First-principles data

compound, space group, case, theory, remark, result
CaMg4Pd15, P4/mmm, -, DFT (r2SCAN), -, energy above hull 20 meV/atom; cohesive energy 3.99 eV/atom; states at Fermi level 0.88 per eV per atom; unenhanced Sommerfeld coefficient 41.2 mJ/(mol K²); density 9.24 g/cm³
Cu4TiAs2P2, R-3m, -, "PET-MAD, harmonic, on a structure that the potential relaxed and DFT didn't", -, ratio of the lowest phonon gap's upper edge to its lower (1 if there is no gap) by a learned potential 1.04; zero-point energy by a learned potential 33.4 meV per atom; vibrational entropy at 298 K by a learned potential 294.3 J/(mol K)
Ta2Mn2O7, C2/m, -, r2SCAN+U, -, isochoric heat capacity (50 K) 45 J/(mol K); isochoric heat capacity (100 K) 107 J/(mol K); isochoric heat capacity (200 K) 178 J/(mol K); isochoric heat capacity (298 K) 213 J/(mol K); isochoric heat capacity (600 K) 254 J/(mol K); isochoric heat capacity (1000 K) 266 J/(mol K)
Y3Ga5Al6, Pmmn, -, DFT (r2SCAN), -, energy above hull 26 meV/atom; cohesive energy 3.89 eV/atom; states at Fermi level 0.20 per eV per atom; unenhanced Sommerfeld coefficient 6.6 mJ/(mol K²); density 4.88 g/cm³
YTiSi, P4/nmm, -, PBEsol+DMFT, -, electronic heat capacity coefficient γ 9.255 mJ/(mol K²)
Ga4GeSb2Te, I-42m, -, "r2SCAN+rVV10, harmonic, at constant volume", -, harmonic heat capacity at 298 K by r2SCAN 189.6 J/(mol K)
BiCuSe3, C2/m, -, r2SCAN+rVV10, -, energy above hull 137 meV/atom; cohesive energy 3.12 eV/atom; states at Fermi level 0.31 per eV per atom; unenhanced Sommerfeld coefficient 3.65 mJ/(mol K²); density 6.35 g/cm³; formation energy with spin-orbit coupling -0.122 eV/atom
Y2AgSi, Fm-3m, -, PET-OMAD-S (machine-learned potential), -, lowest optical phonon at the zone centre (negative if imaginary) 106.8 cm⁻¹; mean linear thermal expansion coefficient at 300 K 12.38 10⁻⁶/K; mean Grüneisen parameter at 300 K 1.600; heat capacity at constant pressure at 300 K 97.16 J/(mol K); entropy at 298.15 K 156.12 J/(mol K)
ZnNi2Sc3, P4/mmm, -, PBEsol+DMFT, -, electronic heat capacity coefficient γ 11.268 mJ/(mol K²)
a-Si0.78Mg0.22O0.282N0.999, -, -, r2SCAN+rVV10, a learned potential made the glass, vibrational entropy at 300 K 1.40 k_B per atom; zero-point energy 104 meV/atom
LaCuO3, Pm-3m, at 8 GPa, PBEsol+DMFT, -, electronic heat capacity coefficient γ 3.235 mJ/(mol K²)
Ir2RuLa5, Cm, -, DFT (r2SCAN), -, energy above hull 33 meV/atom; cohesive energy 5.58 eV/atom; states at Fermi level 0.50 per eV per atom; unenhanced Sommerfeld coefficient 9.44 mJ/(mol K²); density 7.77 g/cm³; formation energy with spin-orbit coupling -0.524 eV/atom
BiSnLa6, P4/mmm, -, DFT (r2SCAN), -, energy above hull 40 meV/atom; cohesive energy 4.22 eV/atom; states at Fermi level 1.31 per eV per atom; unenhanced Sommerfeld coefficient 24.80 mJ/(mol K²); density 7.46 g/cm³; formation energy with spin-orbit coupling -0.570 eV/atom
Pd5Te, Cmmm, -, DFT (r2SCAN), -, energy above hull 46 meV/atom; cohesive energy 3.96 eV/atom; states at Fermi level 0.61 per eV per atom; unenhanced Sommerfeld coefficient 8.64 mJ/(mol K²); density 11.42 g/cm³; formation energy with spin-orbit coupling -0.154 eV/atom
TiW5, P-3m1, -, PBEsol+DMFT, -, electronic heat capacity coefficient γ 6.414 mJ/(mol K²)
CoRhBaP2, I-4m2, -, PBEsol+DMFT, -, electronic heat capacity coefficient γ 15.970 mJ/(mol K²)
Mg2Fe12P7, Pm, -, DFT (r2SCAN), -, energy above hull 34 meV/atom; cohesive energy 4.32 eV/atom; states at Fermi level 0.40 per eV per atom; unenhanced Sommerfeld coefficient 19.9 mJ/(mol K²); density 5.99 g/cm³
Ti4O5, I4/m, -, r2SCAN+U, -, volume at 300 K 10.67 Å³/atom; density at 300 K 4.69 g/cm³; static bulk modulus 179 GPa; bulk modulus at 0 K 174 GPa; bulk modulus at 300 K 172 GPa; heat capacity at constant pressure at 300 K 175.5 J/(mol K)
dolomite-type MgSnB2O6, -, -, DFT (r2SCAN), -, vibrational entropy (50 K) 4 J/(mol K); vibrational entropy (100 K) 21 J/(mol K); vibrational entropy (200 K) 75 J/(mol K); vibrational entropy (298 K) 127 J/(mol K); vibrational entropy (600 K) 255 J/(mol K); vibrational entropy (1000 K) 369 J/(mol K)
Ca8Sr3Ba3, C2/m, -, DFT (r2SCAN), -, energy above hull 20 meV/atom; cohesive energy 2.00 eV/atom; states at Fermi level 0.71 per eV per atom; unenhanced Sommerfeld coefficient 23.4 mJ/(mol K²); density 2.33 g/cm³
MoCs2Br5I, I4mm, -, PBEsol+DMFT, -, electronic heat capacity coefficient γ 100.17 mJ/(mol K²)
copper(II) orthoarsenate (Cu3(AsO4)2), P-1, -, DFT (r2SCAN), -, isochoric heat capacity (50 K) 42 J/(mol K); isochoric heat capacity (100 K) 105 J/(mol K); isochoric heat capacity (200 K) 191 J/(mol K); isochoric heat capacity (298 K) 239 J/(mol K); isochoric heat capacity (600 K) 295 J/(mol K); isochoric heat capacity (1000 K) 313 J/(mol K)
CrP2, C2/m, "(100) surface, 7.1 Å film", PBEsol+DMFT, -, electronic heat capacity coefficient γ 5.652 mJ/(mol K²)
VIr3, P63/mmc, -, DFT (r2SCAN), -, energy above hull 0.0 meV/atom; cohesive energy 7.07 eV/atom; states at Fermi level 0.35 per eV per atom; unenhanced Sommerfeld coefficient 3.32 mJ/(mol K²); density 18.91 g/cm³; formation energy with spin-orbit coupling -0.551 eV/atom